Computed values

## SnSi9 in Imm2
LDA results
unit cell volume: 416.2 Å³
number of formula units Z: 2

## Ni4Fe3As4 in C2/m
r²SCAN results
unit cell volume: 611.2 Å³
number of formula units Z: 4

## MgZnS2 in P3m1
PET-OMat-S+D3(BJ) (machine-learned potential) results
unit cell volume: 83.45 Å³
number of atoms in the cell: 4
volume per atom: 20.86 Å³

## WTlOCl4 in C2/m
r2SCAN+U+rVV10 results
unit cell volume (14 atoms): 326.2 Å³

## MgCrIn4Se8 in R3m
r²SCAN results
unit cell volume (hexagonal axes): 1079 Å³
number of formula units Z: 3
volume per atom: 25.70 Å³

## MgSr5Ba3 in Imm2
GGA-PBEsol results
unit cell volume (18 atoms): 895.1 Å³
volume per atom: 49.73 Å³

## perovskite OsCaO3
r²SCAN results
unit cell volume (20 atoms): 229.8 Å³
volume per atom: 11.49 Å³

## TiRhS3 in P1
r2SCAN+rVV10 results
unit cell volume (Z = 15): 1257 Å³
volume per atom: 16.76 Å³